Simulation summary

| compound | symmetry | method | result |
|---|---|---|---|
| InGa3O6 | Cm | LDA | volume of the unit cell (20 atoms) 213.8 Å³ |
| ThMn12-type TiBe12 | - | HSEsol | volume of the unit cell (Z = 2) 218.7 Å³ |
| HfZrO4 | P21 | PBE | volume of the unit cell 142.5 Å³; number of atoms in the cell 12; volume per atom 11.88 Å³ |
| Ni2RhB | Pnma | r²SCAN | volume of the unit cell 160.6 Å³; number of atoms in the cell 16; volume per atom 10.04 Å³ |
| Y2TaNbO8 | C2 | PBEsol | volume of the unit cell 289.1 Å³; number of formula units Z 2 |
| PdRuO4 | Cmmm | r²SCAN | volume of the unit cell 127.7 Å³; number of formula units Z 2 |
| Ba3Mg4Cu11 | P-3m1 | r²SCAN | volume of the unit cell (18 atoms) 423.0 Å³ |
| CaPd2Si2 | I4/mmm | LDA | volume of the unit cell (10 atoms) 166.6 Å³ |
| Zr15WO32 | P1 | r²SCAN | volume of the unit cell 563.5 Å³; number of atoms in the cell 48 |
| Cu2Ag2TiTe4 | C2 | r²SCAN | volume of the unit cell (Z = 2) 475.2 Å³ |
| post-perovskite NaNiF3 | - | r²SCAN+U | volume of the unit cell 220.4 Å³; number of atoms in the cell 20 |
| CuAuZn5 | Imma | r²SCAN | volume of the unit cell (Z = 4) 416.9 Å³ |
| CsCa(CN)3 | Fm-3m | r²SCAN+rVV10 | volume of the unit cell (64 atoms) 1801 Å³ |
| GdFe6Al6 | Immm | r²SCAN | volume of the unit cell 371.0 Å³; number of atoms in the cell 26 |
| Bi4Sb2S3 | P-3m1 | optB88-vdW | volume of the unit cell 269.4 Å³; number of formula units Z 1 |
| PbCo2(HPO3)3 | Cm | r²SCAN+U | volume of the unit cell 417.2 Å³; number of formula units Z 2 |
| Ti5Fe3 | P4/mmm | r²SCAN | volume of the unit cell 109.7 Å³; number of formula units Z 1 |
| Cr2NiCu | P4/mmm | r²SCAN | volume of the unit cell (Z = 1) 48.18 Å³ |
| ZrGeN2 | R-3m | PBEsol | volume of the unit cell (hexagonal axes, 12 atoms) 151.6 Å³ |
| CdMnSi | P4/nmm | r²SCAN+rVV10 | volume of the unit cell (6 atoms) 95.10 Å³; volume per atom 15.85 Å³ |
| Pb2SnTiO6 | P4/mmm | PBE | volume of the unit cell 132.6 Å³; number of atoms in the cell 10; volume per atom 13.26 Å³ |
| LaMg8Ir4 | I4/mmm | r²SCAN | volume of the unit cell (26 atoms) 481.3 Å³ |
| ZrAuGa2 | P4/mmm | r²SCAN+rVV10 | volume of the unit cell (4 atoms) 69.00 Å³ |
| Mg38GeO40 | I4/m | HSE06 | volume of the unit cell (Z = 2) 1482 Å³ |
| Al7O9 | C2/m | r²SCAN | volume of the unit cell (Z = 4) 662.4 Å³; volume per atom 10.35 Å³ |
| HgAl2Te4 | I-42m | r²SCAN+rVV10 | volume of the unit cell 445.8 Å³; number of formula units Z 2; volume per atom 31.84 Å³ |
| Mg3Pt4Si2 | C2/m | r²SCAN | volume of the unit cell 290.3 Å³; number of atoms in the cell 18 |
| Pb3HfNb2O9 | Cmmm | MACE-MPA-0 (machine-learned potential) | volume of the unit cell (30 atoms) 422.7 Å³; volume per atom 14.09 Å³ |
| Li2NbO2 | P-3m1 | PBEsol | volume of the unit cell (Z = 1) 44.18 Å³ |
| Si-III | - | PBE | volume of the unit cell 295.7 Å³; number of atoms in the cell 16 |
| TaWMo | P3m1 | optB88-vdW | volume of the unit cell 49.78 Å³; number of atoms in the cell 3 |
| In8P2As3Sb3 | P3m1 | LDA | volume of the unit cell (16 atoms) 469.5 Å³ |